Simulation summary

Compound; Symmetry; System; Functional; Remark; Result; experiment
tetragonal rutile tin(IV) oxide; -; Sb(Sn)-Sb(Sn) pair; DFT-HSE06; -; binding energy of the complex (isolated defects minus complex) for Sb(Sn)[+1] + Sb(Sn)[+1] ⇌ (Sb(Sn)–Sb(Sn))[+2] -0.37 eV; -
dimagnesium iron hexahydride (Mg2FeH6); Fm-3m; -; DFT-r2SCAN; -; "phonon free energy Fph(50 K) 158 meV per atom; phonon free energy Fph(100 K) 157 meV per atom; phonon free energy Fph(200 K) 153 meV per atom; phonon free energy Fph(298 K) 144 meV per atom; phonon free energy Fph(600 K) 95 meV per atom; phonon free energy Fph(1000 K) -12 meV per atom"; -
SrCa2LaIn4; R-3m; -; DFT-r2SCAN; -; "L* (CIELAB colour) 83; redness (a*) -1; b* (CIELAB color) -1; CIELAB chroma 1"; -
Ba2Pt; R-3m; -; DFT-HSE06; doubtful: it includes the strain energy of another functional's geometry; formation energy -0.71 eV atom⁻¹; -
HgInAsSe; R3m; O on As's site, in the growth that favours it most; r²SCAN+rVV10 with HSE06 band edges; -; formation energy with the Fermi level at midgap 1.17 eV; -
IrGe; Pnma; -; AM05; -; computed energy gap 0.00 eV; band gap 0 eV (B13, MnP type, a metal, no gap)
Ima2 Ca2Al2O5(010) on Pnnm FeAs2(010); -; -; r²SCAN+rVV10 with HSE06 band edges; -; "VBO (film − the substrate) -1.53 eV; CBO (film − the substrate) 2.43 eV"; -
AgAlTe2; I-42d; Al on Te's site, in the growth that favours it most; r²SCAN+rVV10 with HSE06 band edges; -; formation energy with the Fermi level at midgap 3.04 eV; -